Calculated properties

compound; symmetry; method; result
PdYbF6; R-3; r2SCAN shifted to the HSE06 gap; "refractive index extrapolated to infinite wavelength 1.78; ion-clamped dielectric constant 3.18; refractive index at 589 nm 1.98; birefringence Δn at long wavelengths 0.273; Δn(589 nm) 0.625; direct absorption onset at α = 1 μm⁻¹ 2.58 eV"
Ag2ErHoSe4; Cmm2; r2SCAN shifted to the HSE06 gap; "refractive index extrapolated to infinite wavelength 2.75; ion-clamped dielectric constant 7.56; refractive index at 589 nm 3.05; birefringence Δn at long wavelengths 0.075; Δn(589 nm) 0.045; direct absorption onset at α = 1 μm⁻¹ 2.36 eV"
MnBaNa2F6; R3; r2SCAN+U shifted to the HSE06 gap; "refractive index extrapolated to infinite wavelength 1.45; ion-clamped dielectric constant 2.10; refractive index at 589 nm 1.46; birefringence Δn at long wavelengths 0.009; Δn(589 nm) 0.009; νd 79"
SnGa2CdAs4; I-42m; r2SCAN+rVV10 shifted to the HSE06 gap; "refractive index extrapolated to infinite wavelength 3.51; ion-clamped dielectric constant 12.3; refractive index at 589 nm 4.25; birefringence Δn at long wavelengths 0.005; Δn(589 nm) 0.047; direct absorption onset at α = 1 μm⁻¹ 0.74 eV"
CsAsP2O8; P-3; r2SCAN shifted to the HSE06 gap; "refractive index extrapolated to infinite wavelength 1.64; ion-clamped dielectric constant 2.69; refractive index at 589 nm 1.66; birefringence Δn at long wavelengths 0.039; Δn(589 nm) 0.044; νd 56"
Li3PdSc3O8; R-3m; r2SCAN shifted to the HSE06 gap; "refractive index extrapolated to infinite wavelength 2.07; ion-clamped dielectric constant 4.30; refractive index at 589 nm 2.14; birefringence Δn at long wavelengths 0.177; Δn(589 nm) 0.199; νd 22"
MnOF; R-3m; r2SCAN+U shifted to the HSE06 gap; "refractive index extrapolated to infinite wavelength 2.19; ion-clamped dielectric constant 4.80; refractive index at 589 nm 2.49; birefringence Δn at long wavelengths 0.158; Δn(589 nm) 0.140; direct absorption onset at α = 1 μm⁻¹ 2.32 eV"
KCs2P; P63/mmc; r2SCAN+rVV10 shifted to the HSE06 gap; "refractive index extrapolated to infinite wavelength 2.61; ion-clamped dielectric constant 6.80; refractive index at 589 nm 2.68; birefringence Δn at long wavelengths 0.036; Δn(589 nm) 0.787; direct absorption onset at α = 1 μm⁻¹ 1.21 eV"